DFT results

| Compound | Space group | Case | Method | Remark | Thermoelectric power at 600 K and a carrier density of 1e+18 cm⁻³ [μV K⁻¹] | Thermoelectric power at 600 K and a carrier density of 1e+19 cm⁻³ [μV K⁻¹] | Thermoelectric power at 600 K and a carrier density of 1e+20 cm⁻³ [μV K⁻¹] | Thermoelectric power at 600 K and a carrier density of 1e+21 cm⁻³ [μV K⁻¹] |
|---|---|---|---|---|---|---|---|---|
| RbBrF6 | R-3m | holes | r2SCAN with spin–orbit coupling | The holes are so heavy that they may hop rather than move in bands, which the calculation assumes | 822 | 623 | 425 | 226 |
| cubic Ag3NbS4 | P-43m | negative charge carriers (e⁻) | r2SCAN with spin–orbit coupling | - | -719 | -521 | -324 | -136 |
| monoclinic In2F3 | C2/m | free holes | HSE06 with spin–orbit coupling | - | 611 | 413 | 222 | 65 |
| monoclinic NH4BAsO4F | Cc | negative charge carriers (e⁻) | HSE06 with spin–orbit coupling | - | -525 | -329 | -149 | -39 |